DFT results

Compound	Space group	Functional	Number of 3d electrons per zinc atom in filled states	Zn 3d-band center vs. EF (occupied states) [eV]	Number of 5s electrons per indium atom in filled states	In 5s-band center vs. EF (occupied states) [eV]	Number of 5p electrons per indium atom in filled states	In 5p-band center vs. EF (occupied states) [eV]
In2ZnSr2	No. 12	DFT (r2SCAN)	10	-7.18	1.6	-5.23	3.0	-1.44